DFT results

With DFT (LDA), we obtain for rhombohedral ZnTe (#160) a unit cell volume (hexagonal axes) of 492.3 Å³ and a number of formula units Z of 9.